Computed values

Task: estimate the SevenNet-l3i5 (machine-learned potential) result for HgAlGa3Sb4Te (space group Pm).
Answer: unit cell volume 621.3 Å³, number of formula units Z 2 and volume per atom 31.06 Å³

Q: What does HSE06+D3 give for GeIBr2 (space group C2/m, No. 12)?
A: The unit cell volume (Z = 4) is 673.3 Å³ and the volume per atom is 42.08 Å³.

Task: estimate the PBE result for Fe2Os4Nb9 (space group Cmm2, No. 35).
Answer: unit cell volume 978.0 Å³ and number of atoms in the cell 60

Task: estimate the SevenNet-l3i5 (machine-learned potential) result for La5ScAs2S (space group Cm) (remark: doubtful: it relaxed to a cell whose proportions differ from the given one's by over 8%).
Answer: unit cell volume 527.4 Å³ and number of atoms in the cell 18

Task: estimate the PBEsol result for NbNi (space group P4/mmm).
Answer: unit cell volume (Z = 1) 27.56 Å³ and volume per atom 13.78 Å³

Task: estimate the WC result for Al5Cu (space group P2/m, No. 10).
Answer: unit cell volume 91.79 Å³, number of atoms in the cell 6 and volume per atom 15.30 Å³

Task: estimate the PBE+U result for rutile-type nickel difluoride.
Answer: unit cell volume (6 atoms) 70.86 Å³ and volume per atom 11.81 Å³

Task: estimate the r2SCAN+SOC result for AlIn5Ag2 (space group I4/mmm, No. 139).
Answer: unit cell volume 354.5 Å³ and number of formula units Z 2

Task: estimate the PBEsol result for CuAgLaCa (space group F-43m, No. 216).
Answer: unit cell volume 380.8 Å³ and number of formula units Z 4

Task: estimate the r2SCAN0 result for AgInSeTe (space group I212121).
Answer: unit cell volume 490.8 Å³, number of atoms in the cell 16 and volume per atom 30.68 Å³

Q: What does r2SCAN give for NiGeO3 (space group Cmcm)?
A: The unit cell volume is 188.3 Å³ and the number of atoms in the cell is 20.

Task: estimate the r2SCAN result for AlIn2AgLi2Te6 (space group I-42d, No. 122).
Answer: unit cell volume (48 atoms) 1558 Å³ and volume per atom 32.45 Å³

Task: estimate the r2SCAN result for AlGaIr4Be2 (space group R-3m, No. 166).
Answer: unit cell volume (hexagonal axes) 296.4 Å³, number of formula units Z 3 and volume per atom 12.35 Å³

Task: estimate the MACE-MPA-0 (machine-learned potential) result for RbOs2Se6 (space group Fd-3m).
Answer: unit cell volume (Z = 8) 2015 Å³ and volume per atom 27.99 Å³

Q: What does r2SCAN+rVV10 give for NbCuS3 (space group P21/m, No. 11)?
A: The unit cell volume (10 atoms) is 194.1 Å³ and the volume per atom is 19.41 Å³.

Q: What does r2SCAN give for BiHfF7 (space group P42nm)?
A: The unit cell volume (Z = 2) is 295.7 Å³.